Computed values

ZnO [F-43m], at 3 GPa
functional: GGA-PBEsol
Grüneisen constant γ at 300 K: 0.336
CP(T = 300 K): 39.72 J/(mol K)
entropy at 298.15 K: 44.96 J/(mol K)
measured: ZnO (P63mc) at ambient pressure: Grüneisen parameter 0.81; ZnO (hexagonal, P63mc) at ambient pressure: heat capacity 40.2 J/(mol K) (single crystal); ZnO (zincite, P63mc) at ambient pressure: standard entropy 43.9 J/(mol K) (298 K)

diamond cubic elemental silicon (Si) [No. 227], at 8 GPa
functional: GGA-PBEsol
Grüneisen constant γ at 300 K: -0.042
CP(T = 300 K): 19.32 J/(mol K)
entropy at 298.15 K: 19.36 J/(mol K)
measured: Si (Fd-3m) at ambient pressure: Grüneisen parameter 0.44 (single crystal, 300 K), standard entropy 18.7 J/(mol K) (298.2 K, heat capacity integration); Si (diamond, Fd-3m) at ambient pressure: heat capacity 20 J/(mol K) (300 K)

rock-salt barium monoselenide (BaSe) [No. 225], at 3 GPa
functional: GGA-PBEsol
Grüneisen constant γ at 300 K: 1.256
CP(T = 300 K): 49.28 J/(mol K)
entropy at 298.15 K: 87.16 J/(mol K)
measured: BaSe (B1, Fm-3m) at ambient pressure: standard entropy 90.8 J/(mol K) (298.15 K)

tetragonal HgCdS2 [No. 115]
functional: GGA-PBEsol
Grüneisen constant γ at 300 K: 0.368
CP(T = 300 K): 93.28 J/(mol K)
entropy at 298.15 K: 159.72 J/(mol K)